Calculated properties

Compound, Space group, Method, Result
silver mercury gold iodide (Ag2HgAuI6), P1, r2SCAN+rVV10, "electrons per atom (filled shells, Ag 4d) 9.9; band centre from the valence band top (filled shells, Ag 4d) -3.29 eV; electrons per atom (filled shells, Hg 5d) 10; band centre from the valence band top (filled shells, Hg 5d) -7.10 eV; electrons per atom (filled shells, Au 5d) 9.5; band centre from the valence band top (filled shells, Au 5d) -3.83 eV"
Cr2Fe3Rh4, C2/m, r2SCAN meta-GGA, "electrons per atom (filled shells, Cr 3d) 4.9; band centre from the Fermi level (filled shells, Cr 3d) -2.42 eV; electrons per atom (filled shells, Fe 3d) 6.6; band centre from the Fermi level (filled shells, Fe 3d) -3.27 eV; electrons per atom (filled shells, Rh 4d) 8.3; band centre from the Fermi level (filled shells, Rh 4d) -3.05 eV"
cesium mercury antimonide (Cs4HgSb2), R-3m, r2SCAN+rVV10, "electrons per atom (filled shells, Sb 5p) 4.6; band centre from the valence band top (filled shells, Sb 5p) -0.73 eV"
potassium sodium plutonium bromide (KNa2PuBr6), R3, r2SCAN+U, "electrons per atom (filled shells, K 3p) 6.0; band centre from the valence band top (filled shells, K 3p) -12.61 eV; electrons per atom (filled shells, Pu 6d) 1.8; electrons per atom (filled shells, Pu 5f) 5.2; band centre from the valence band top (filled shells, Pu 5f) -0.56 eV; electrons per atom (filled shells, Br 4p) 5.5"
Sr6PuO8, Fm-3m, r2SCAN+U, "electrons per atom (filled shells, Pu 6d) 1.5; band centre from the valence band top (filled shells, Pu 6d) -3.27 eV; electrons per atom (filled shells, Pu 5f) 4.8; band centre from the valence band top (filled shells, Pu 5f) -1.14 eV; electrons per atom (filled shells, O 2p) 5.2; band centre from the valence band top (filled shells, O 2p) -2.46 eV"
Sr2PdSn8 intermetallic, P4/mmm, r2SCAN meta-GGA, "electrons per atom (filled shells, Pd 4d) 9.3; band centre from the Fermi level (filled shells, Pd 4d) -3.76 eV; electrons per atom (filled shells, Sn 5s) 1.7; band centre from the Fermi level (filled shells, Sn 5s) -7.01 eV; electrons per atom (filled shells, Sn 5p) 2.6; band centre from the Fermi level (filled shells, Sn 5p) -2.88 eV"
Pa7Te, Fm-3m, r2SCAN meta-GGA, "electrons per atom (filled shells, Pa 6d) 2.8; band centre from the Fermi level (filled shells, Pa 6d) -2.18 eV; electrons per atom (filled shells, Pa 5f) 1.7; band centre from the Fermi level (filled shells, Pa 5f) -1.05 eV; electrons per atom (filled shells, Te 5s) 1.4; band centre from the Fermi level (filled shells, Te 5s) -12.69 eV"
(H3O)2HfF6, C2/c, r2SCAN+rVV10, "electrons per atom (filled shells, F 2p) 5.6; band centre from the valence band top (filled shells, F 2p) -1.49 eV"